DFT results

Crystal & Space group & Method & Remark & Result \\
\hline
CoFeO$_3$ & R$\bar{3}$ & DFT-PBEsol & other calculations of this phase find no net moment & total spin moment 3.46 μB per formula unit \\
AuCuNi$_2$ & Cmmm & DFT-HSE06 & another spin order may be lower & total magnetic moment 1.87 μB per formula unit \\
PrPt & Pnma & DFT-PBE & 4f moments left out & magnetic moment 0.00 μB/formula unit \\
Br$_2$F$_2$Ta & Cmce & r2SCAN+rVV10 & - & magnetic moment 0.00 μB per formula unit \\